According to DFT (r2SCAN), orthorhombic HfRe2B (#62) has a unit cell volume (16 atoms) of 219.0 Å³ and a volume per atom of 13.69 Å³.
At the r2SCAN+rVV10 level, Rb2Pt(CN)4 (Imma) shows a conventional cell volume of 894.1 Å³ and a number of atoms in the cell of 44.
At the r2SCAN+U level, orthorhombic VWO4 (#60) shows a unit cell volume (24 atoms) of 254.9 Å³ and a volume per atom of 10.62 Å³.
At the r2SCAN+rVV10 level, monoclinic C10H9BrClNO2 (#4) shows a cell volume (48 atoms) of 496.3 Å³.
According to PET-MAD-S 1.6 (machine-learned potential), Hg2SeTe (P3m1) has a conventional cell volume of 130.7 Å³ and a number of formula units Z of 1.
At the DFT (PBEsol) level, hexagonal TaTiN2 (#174) shows a cell volume of 128.4 Å³ and a number of formula units Z of 3.
At the hybrid DFT (HSE06) level, Be2Cd3STe4 (Imm2) shows a cell volume of 547.4 Å³ and a number of formula units Z of 2.
At the DFT (r2SCAN) level, tetragonal Ba3Hf2Ta2O12 (#115) shows a volume of the unit cell of 274.0 Å³ and a number of atoms in the cell of 19.
According to PBE+D3(BJ), trigonal CuSb2GaSe5 (#156) has a unit cell volume of 201.4 Å³ and a number of formula units Z of 1.
At the rev-vdW-DF2 level, SrZrPd2 (P4/mmm) shows a unit cell volume of 88.57 Å³ and a number of formula units Z of 1.
According to DFT (PBEsol), tetragonal RuWO5 (#107) has a cell volume V of 236.1 Å³, a number of atoms in the cell of 14 and a volume per atom of 16.86 Å³.
At the r2SCAN+rVV10 level, cubic CoSc2Se4 (#227) shows a conventional cell volume (Z = 8) of 1299 Å³ and a volume per atom of 23.19 Å³.
At the BEEF-vdW level, trigonal Mo3S3Se2Te (#156) shows a unit cell volume of 194.2 Å³ and a number of formula units Z of 1.
According to DFT (r2SCAN), LaCrTeO6 (P312) has a cell volume of 120.4 Å³, a number of atoms in the cell of 9 and a volume per atom of 13.38 Å³.
According to SevenNet-l3i5 (machine-learned potential), orthorhombic Ta6AgAu3 (#38) has a conventional cell volume (20 atoms) of 361.8 Å³ and a volume per atom of 18.09 Å³.
At the DFT (PBEsol) level, cubic Sr4Te3Se (#221) shows a cell volume of 277.8 Å³ and a number of atoms in the cell of 8.